DFT results

Sc3Zr3MnAs2 (P-62m)
functional: r²SCAN
energy above hull: 76 meV/atom
cohesive energy: 4.93 eV/atom
states at Fermi level: 0.87 per eV per atom
unenhanced Sommerfeld coefficient: 18.45 mJ/(mol K²)
density: 5.55 g/cm³